DFT results

## SrReSbBi (space group I4/mmm, No. 139)
DFT-PBEsol results
volume of the unit cell: 414.3 Å³
number of formula units Z: 4
volume per atom: 25.89 Å³

## Mg2SeTe (space group P3m1, No. 156)
r2SCAN+D3(BJ) results
unit cell volume: 117.1 Å³
number of formula units Z: 1

## RbCOF3 (space group P21/c, No. 14)
DFT-r2SCAN results
unit cell volume (24 atoms): 371.7 Å³

## AcC2 (space group I4/mmm, No. 139)
r2SCAN+rVV10 results
volume of the unit cell: 112.9 Å³
number of formula units Z: 2

## KSmB12 (space group Fm-3m, No. 225)
DFT-r2SCAN results
unit cell volume: 575.1 Å³
number of formula units Z: 4

## Cs2TaCl6 (space group P-3m1, No. 164)
MS2 results
cell volume V (Z = 1): 274.7 Å³

## AuNiBi2 (space group P-3m1)
SevenNet-l3i5 (machine-learned potential) results
cell volume (Z = 1): 91.76 Å³
volume per atom: 22.94 Å³

## ScGaO3 (space group R3c, No. 161)
r2SCAN+D3(BJ)-ATM results
conventional cell volume (hexagonal axes, Z = 6): 316.0 Å³

## ZnIn5S8 (space group F-43m, No. 216)
DFT-r2SCAN results
volume of the conventional unit cell (56 atoms): 1272 Å³

## Ga3Al2N3P2 (space group R3m, No. 160)
PET-OMAD-S (machine-learned potential) results
volume of the unit cell (hexagonal axes): 428.1 Å³
number of atoms in the cell: 30

## ScPdP (space group F-43m, No. 216)
DFT-PBEsol results
conventional cell volume (Z = 4): 207.8 Å³
volume per atom: 17.32 Å³

## La3Co (space group Pnma)
DFT-r2SCAN results
unit cell volume: 478.9 Å³
number of formula units Z: 4
volume per atom: 29.93 Å³

## Cd6PtO8 (space group Fm-3m, No. 225)
DFT-r2SCAN results
unit cell volume: 813.6 Å³
number of formula units Z: 4
volume per atom: 13.56 Å³

## Al3InAsSb3 (space group Cm, No. 8)
PET-OMat-S (machine-learned potential) results
conventional cell volume: 477.0 Å³
number of atoms in the cell: 16
volume per atom: 29.81 Å³

## NaPSe2 (space group Pm, No. 6)
r2SCANh results
volume of the conventional unit cell (Z = 1): 99.36 Å³

## Mg2AgCd (space group Fm-3m, No. 225)
DFT (LDA) results
conventional cell volume (Z = 4): 290.4 Å³